DFT results

Experiment gives MnFe2O4 (Fd-3m) a bulk modulus of 185 GPa (spinel). With r2SCAN+U, we obtain for spinel MnFe2O4 a ∂Eg/∂p of -21.3 meV/GPa, a calculated band gap volume deformation potential of 3.67 eV, a calculated volume deformation potential of the minimum direct band gap of 3.67 eV, a volume dependence of the magnetic moment, ∂ln m/∂ln V of 0.17 and a bulk modulus (K) of 172 GPa.

With r2SCAN+rVV10, we obtain for IrPSeS3 (C2/m, no. 12) a ∂Eg/∂p of -52.5 meV/GPa, a calculated band gap volume deformation potential of 1.48 eV, a calculated volume deformation potential of the minimum direct band gap of 1.20 eV and a bulk modulus (K) of 28.1 GPa.

With r²SCAN, we obtain for SrRuF6 (P-1, no. 2) a ∂Eg/∂p of -8.2 meV/GPa, a calculated band gap volume deformation potential of 0.42 eV, a calculated volume deformation potential of the minimum direct band gap of 0.13 eV, a volume dependence of the magnetic moment, ∂ln m/∂ln V of 0.01 and a bulk modulus (K) of 51.0 GPa.

Calculations on Hf(SeO4)2 (P-3m1, no. 164) with r2SCAN+rVV10 yield a ∂Eg/∂p of -1.2 meV/GPa, a calculated band gap volume deformation potential of 0.04 eV, a calculated volume deformation potential of the minimum direct band gap of 0.30 eV and a bulk modulus (K) of 35.7 GPa.

With r²SCAN, we obtain for NaAlH4 (I41/a) a ∂Eg/∂p of -41.0 meV/GPa, a calculated band gap volume deformation potential of 0.84 eV, a calculated volume deformation potential of the minimum direct band gap of 1.02 eV and a bulk modulus (K) of 20.5 GPa.

Calculations on La3BS6 (Cmc21) with r²SCAN yield a ∂Eg/∂p of -30.8 meV/GPa, a calculated band gap volume deformation potential of 1.90 eV, a calculated volume deformation potential of the minimum direct band gap of 1.79 eV and a bulk modulus (K) of 61.7 GPa.

With r²SCAN, we obtain for CaCuSeF (P4/nmm, no. 129) a ∂Eg/∂p of 69.6 meV/GPa, a calculated band gap volume deformation potential of -5.11 eV, a calculated volume deformation potential of the minimum direct band gap of -5.11 eV and a bulk modulus (K) of 73.5 GPa.

Calculations on SrZrSi2O7 (P21/c, no. 14) with r²SCAN yield a ∂Eg/∂p of 30.4 meV/GPa, a calculated band gap volume deformation potential of -3.24 eV, a calculated volume deformation potential of the minimum direct band gap of -3.18 eV and a bulk modulus (K) of 107 GPa.

With r2SCAN+U, we obtain for CuNi2TeO6 (P1, no. 1) a ∂Eg/∂p of -11.1 meV/GPa, a calculated band gap volume deformation potential of 1.85 eV, a calculated volume deformation potential of the minimum direct band gap of 1.46 eV, a volume dependence of the magnetic moment, ∂ln m/∂ln V of 0.08 and a bulk modulus (K) of 166 GPa.

Calculations on CuNbS3 (Pnma) with r²SCAN yield a ∂Eg/∂p of -22.4 meV/GPa, a calculated band gap volume deformation potential of 0.98 eV, a calculated volume deformation potential of the minimum direct band gap of 0.71 eV and a bulk modulus (K) of 43.9 GPa.

In the lab, Al5SiO9.5 (alloy, mullite, Pbam) shows a bulk modulus of 171 GPa (single crystal, 298 K, derived from single-crystal elastic constants, Brillouin spectroscopy). Calculations on Al10Si2O19 (Pm, no. 6) with r²SCAN yield a ∂Eg/∂p of 23.7 meV/GPa, a calculated band gap volume deformation potential of -2.73 eV, a calculated volume deformation potential of the minimum direct band gap of -2.62 eV and a bulk modulus (K) of 115 GPa.

Calculations on BaSrYBiO6 (F-43m, no. 216) with r²SCAN yield a ∂Eg/∂p of 70.0 meV/GPa, a calculated band gap volume deformation potential of -9.12 eV, a calculated volume deformation potential of the minimum direct band gap of -9.96 eV and a bulk modulus (K) of 130 GPa.